Calculated properties

Calculations on rhombohedral Hf14Sn [R-3] with a learned potential, quasi-harmonic to first order, at constant pressure, on a structure that the potential relaxed and DFT didn't yield a C_p at room temperature (MLIP) of 369 J/(mol K).

With a learned potential, quasi-harmonic to first order, at constant pressure, on a structure that the potential relaxed and DFT didn't, we obtain for orthorhombic TiCoB3 [Cmcm] a C_p at room temperature (MLIP) of 80.0 J/(mol K).

Calculations on cubic DyRh2In [Fm-3m] with a learned potential, quasi-harmonic to first order, at constant pressure, on a structure that the potential relaxed and DFT didn't yield a C_p at room temperature (MLIP) of 98.0 J/(mol K).

With a learned potential, quasi-harmonic to first order, at constant pressure, on a structure that the potential relaxed and DFT didn't, we obtain for SmNbO4 [I41/amd] a C_p at room temperature (MLIP) of 117.0 J/(mol K).